Calculated properties

| compound | symmetry | system | theory | remark | formation energy from the elements [eV per atom] | experiment |
|---|---|---|---|---|---|---|
| HfYGe | #139 | - | DFT-r2SCAN | - | -0.72 | - |
| CrAl3Mg2S8 | #166 | - | DFT-r2SCAN | - | -1.35 | - |
| AgScBa2O4 | #123 | - | DFT-HSE06 | - | -2.60 | - |
| Zn2Ba2CsF9 | #160 | - | DFT-r2SCAN | - | -3.34 | - |
| MnFeCo4Ga2 | R-3m | - | DFT-r2SCAN | - | -0.24 | - |
| CdInO5As | #15 | - | DFT-r2SCAN | - | -1.54 | - |
| C12H22Si2 | #14 | - | r2SCAN+rVV10 | - | -0.16 | - |
| lithium hexafluorohafnate | #162 | - | DFT-r2SCAN | - | -3.78 | - |
| AlGaZn2Sr | #107 | - | DFT-r2SCAN | - | -0.34 | - |
| Nb2CaSrO6 | #121 | - | DFT-PBEsol | - | -2.94 | - |
| PbCs2IBrCl2 | #107 | - | r2SCAN+rVV10 | - | -1.74 | - |
| Al6WNb | #12 | - | revTPSS | doubtful: it includes the strain energy of another functional's geometry | -0.27 | - |
| Rh4Ru7Li | #156 | - | DFT-PBEsol | - | -0.01 | - |
| Zr2Pd4ZnGa | P-6m2 | 2 + 2 superlattice | PET-OMAD-S (machine-learned potential) | - | -0.73 | - |
| Y2Fe8SiGe | Immm | - | DFT-PBEsol | - | -0.33 | - |
| Ir2Ca2Ge | #15 | - | DFT-r2SCAN | - | -0.71 | - |
| osmium sesquisilicide | #60 | - | DFT (LDA) | - | -0.50 | formation enthalpy = -49.5 kcal/mol (298 K) |
| BaSiGe | #10 | 1/1 superlattice | DFT-HSE06 | doubtful: it includes the strain energy of another functional's geometry | -0.45 | - |
| SnLi2S2Se | #36 | - | DFT-PBEsol | - | -0.88 | - |
| Bi5Zr3In | #191 | - | PET-OMat-S (machine-learned potential) | - | -0.10 | - |
| LaNiSi2 | Cmcm | - | DFT-PBEsol | - | -0.88 | - |
| VHfSi2C4 | #156 | - | DFT-r2SCAN | - | -0.15 | - |
| BeHg3S4 | R3m | - | DFT-PBEsol | - | -0.29 | - |
| ZnSnSb2 | I-42d | - | DFT-PBE | - | -0.06 | - |
| BC2P | #122 | - | DFT-r2SCAN | - | -0.11 | - |
| Cd2NiCo | #123 | - | DFT (LDA) | doubtful: it includes the strain energy of another functional's geometry | 0.26 | - |
| Rb2ICl | Amm2 | - | DFT-PBEsol | - | -1.78 | - |
| Zn3PtRh2 | #164 | - | DFT-r2SCAN | - | -0.54 | - |
| N2H9AsO4 | #14 | - | r2SCAN+rVV10 | - | -0.85 | formation enthalpy = -1181.6 kJ/mol (single crystal, 298.15 K) |
| aluminum nitride | - | - | PBE+D3 | - | -1.46 | formation enthalpy = -318 kJ/mol (hexagonal, 298 K) |
| AlIn3Sb3As | #25 | - | DFT-PBEsol | - | -0.11 | - |
| Sn5Ge3Si4 | #156 | - | DFT-PBEsol | - | 0.14 | - |